Simulation summary

We ran DFT-r2SCAN on SrSi2-type BaSi2 (+1.2% biaxial strain parallel to (001)) and found that its softest optical mode frequency at q = 0 (negative if unstable) is 56.56 cm-1.
When electron carriers in BeGeAsP (#9) is calculated with r2SCAN+SOC (remark: The undoped crystal's own electrons and holes change the coefficient by 10 μV/K or more up to 10¹⁸ per cm³ at 900 K, and the second set's often at heavier doping and lower temperature too. Those values hang on the gap, and on giving electrons and holes the same relaxation time. r2SCAN usually makes a gap too narrow. HSE06 gives these bands a gap of 1.33 eV), the (PF/τ)_max (300 K, abs(S) ≥ 100 μV/K) is 5.0 ×10¹⁰ W/(m K² s) and the (PF/τ)_max (600 K, abs(S) ≥ 100 μV/K) is 19 ×10¹⁰ W/(m K² s).
We ran DFT-r2SCAN on YCu4Sn (#216) and found that its density of states at the Fermi level with spin-orbit coupling is 0.58 per eV per atom.
When Ba3ThSe7 (#44) is calculated with r2SCAN+rVV10 shifted to the HSE06 gap, the computed onset–gap separation (E_onset − E_gap) is 0.38 eV, the optical absorption edge at 10 μm⁻¹ (direct transitions only) is 2.98 eV, the direct absorption coefficient at 589 nm is 0.31 per μm and the limiting efficiency of a 0.5-micrometre-thick solar cell based on the direct absorption spectrum is 14.8 %.
We ran r2SCAN with HSE06 band edges on an oxygen atom occupying a sulfur lattice site in BaRh2Ge4S6 (#61) (8c site (0.01, 0.11, 0.96), most favorable growth conditions for this defect) and found that its defect formation enthalpy with the Fermi energy at midgap is 0.81 eV.
We ran DFT-r2SCAN on La2RhIrSn4 (#38) and found that its spectral reflectance R(λ) at 450 nm is 39 %, its spectral reflectance R(λ) at 550 nm is 45 %, its spectral reflectance R(λ) at 633 nm is 48 % and its spectral reflectance R(λ) at 650 nm is 48 %.
When a cadmium antisite on the tellurium site in ordered Mg0.5Cd0.5Te (#31) is calculated with DD-RSH-CAM (remark: further charges may be stable), the (2+/0) thermodynamic transition level above the valence band edge is 1.62 eV, the (2+/0) thermodynamic transition level below the conduction band edge is 1.28 eV, the acceptor ionization energy (0/−) is 2.39 eV and the (0/−) thermodynamic transition level below the conduction band edge is 0.52 eV.
When a 2D sheet of HfZrPtSe6 (#8) (layer count 2) is calculated with HSE12+SOC, the surface electron affinity is 4.44 eV.
We ran DFT-r2SCAN on Ca5Ti2N6 (#2) and found that its K/G is 2.09, its longitudinal speed of sound is 6.95 km s⁻¹, its shear sound velocity is 3.76 km s⁻¹, its average acoustic velocity is 4.20 km s⁻¹, its Debye temperature is 507 K and its lower limit of lattice thermal conductivity is 1.3 W/mK.
We ran DFT-PBEsol on the (10-12) surface of V2Be3Zn (P63/mmc) and found that its surface energy per unit area is 2.89 J/m2.
When ordered Sr0.5Ca0.5Sn3 (#187) is calculated with DFT-r2SCAN, the density of states at the Fermi level with spin-orbit coupling is 0.44 per eV per atom.
When Ti3GaC2 (P63/mmc) is calculated with DFT-r2SCAN, the thermal pressure slope ∂Pth/∂T along a at 300 K is 3.6 MPa/K, the compressive thermal stress along b per unit temperature rise in a fixed cell at 300 K is 3.6 MPa/K and the temperature derivative of thermal pressure in the c direction at 300 K is 3.3 MPa/K.
When N on Se's site in BaYCuTe2Se (Cmcm) (in the growth that favours it most) is calculated with r2SCAN+rVV10 with HSE06 band edges, the ΔEf(q = 0) with the Fermi energy at the VBM is 3.10 eV and the ΔEf(q = -1) with the Fermi energy at the VBM is 3.13 eV.
When a (0001) slab of Li3LuO3 (#148) is calculated with DFT-r2SCAN, the surface ionization potential (IP) is 4.00 eV.
When SrGeS2 (Pm) is calculated with DFT-r2SCAN, the elastic constant C11 is 77.1 GPa, the elastic constant C12 is 38.3 GPa, the elastic constant C13 is 25.3 GPa, the elastic constant C22 is 80.5 GPa, the elastic constant C23 is 26.9 GPa and the elastic constant C33 is 96.0 GPa.
We ran DFT-r2SCAN on BaYAuSi3 (#69) and found that its interband ε2 at 0.5 eV is 23, its interband ε2 at 0.75 eV is 16, its interband ε2 at 1 eV is 15, its interband ε2 at 1.25 eV is 16, its interband ε2 at 1.5 eV is 14 and its interband ε2 at 2 eV is 19.
We ran r2SCAN shifted to the HSE06 gap on TbErCF2 (#156) (remark: 4f levels left out) and found that its computed onset–gap separation (E_onset − E_gap) is 0.18 eV, its optical absorption edge at 10 μm⁻¹ (direct transitions only) is 2.23 eV, its direct absorption coefficient at 589 nm is 3.7 per μm and its limiting efficiency of a 0.5-micrometre-thick solar cell based on the direct absorption spectrum is 18.5 %.
When a PtSe2/WTeS heterobilayer is calculated with r2SCAN+rVV10, the interlayer binding energy is 16.23 meV Å⁻², the vertical distance between the layers is 3.373 Å and the interfacial dipole is -0.012 eV.
When Na5Zr2F13 (#12) is calculated with r2SCAN shifted to the HSE06 gap, the long-wavelength refractive index is 1.43, the high-frequency dielectric constant is 2.05, the 589 nm refractive index is 1.44, the birefringence in the long-wavelength limit is 0.010, the birefringence at 589 nm is 0.011 and the V-number is 85.
We ran r2SCAN+D3(BJ)-ATM on Cs2MoF5 (#123) (remark: not the ground state) and found that its mean atomic volume is 22.6 Å³/atom.
We ran r2SCAN+rVV10 on Al(111)/C-terminated WC(0001) (remark: this method failed its lab check) and found that its interfacial work of separation is 5.55 J/m2, its min(W_sep, 2γ_metal) is 2.06 J/m2 and its contact angle (CA) is 0 degrees.
We ran DFT-r2SCAN on AgGa2S4 (#111) and found that its average QTAIM charge of Ag is 0.50 e, its average QTAIM charge of Ga is 1.31 e and its average QTAIM charge of S is -0.78 e.
We ran DFT-r2SCAN on BaSeI (#71) and found that its conduction-band effective mass is 0.85 m_e.
We ran DFT-r2SCAN on CaNb4O11 (P6322) (at 300 K) and found that its κph is 1.9 W/mK, its κ_lat without phonon-isotope scattering is 1.9 W/mK, its κL at 100 nm grain size is 1.8 W/mK, its lattice thermal diffusivity αL is 0.78 mm²/s, its isochoric heat capacity per unit volume is 2.43 MJ/(m³ K) and its anharmonic linewidth/frequency (heat-capacity-weighted, %) is 6.0.
We ran r2SCAN+rVV10 on C7H12N2O6 (P21) and found that its conduction-band effective mass is 2.00 m_e.
When electron carriers in MgZrN2 (#166) is calculated with r2SCAN+SOC, the maximum S²σ/τ at 300 K is 11 ×10¹⁰ W/(m K² s), the maximum S²σ/τ at 600 K is 30 ×10¹⁰ W/(m K² s) and the maximum S²σ/τ at 900 K is 53 ×10¹⁰ W/(m K² s).
When BaSrZn2Sn2 (#164) is calculated with DFT-HSE06, the computed energy gap including spin-orbit interaction is 0.00 eV.
When PtScTaO6 (#102) is calculated with DFT-r2SCAN, the bulk modulus B is 228 GPa.
We ran r2SCAN+U on Mn6SbO12 (#148) (at 600 kelvin) (remark: metallic, and in good metals electrons carry most of the heat; the lattice part leaves out scattering by electrons, so may be too high) and found that its phononic part of the thermal conductivity for heat flow along the crystallographic a axis is 2.1 W/mK, its lattice thermal conductivity along the b axis is 2.1 W/mK and its κL,c is 1.7 W/mK.
When YAu2In4 (P21/m) is calculated with DFT-r2SCAN, the Y 4d projected DOS at the Fermi level (states/eV per Y atom) is 0.59, the Au 5d projected DOS at the Fermi level (states/eV per Au atom) is 0.058, the In 5s projected DOS at the Fermi level (states/eV per In atom) is 0.060 and the In 5p projected DOS at the Fermi level (states/eV per In atom) is 0.21.
We ran r2SCAN+rVV10 on C7H5NO5 (P-1) and found that its elastic constant C45 is -1.3 GPa, its elastic constant C46 is -6.4 GPa and its elastic constant C56 is -0.9 GPa.
When C13H11ClN2O2 (P-1) is calculated with r2SCAN+rVV10, the energy offset between the first and second valence bands is 0.01 eV.